Ag2CdSiS4 (space group Pmn21), Ag migration by the vacancy mechanism, charge: 1, path: the easiest that leads in all three directions by r2SCAN on a learned potential's paths => 3D migration barrier 1.21 eV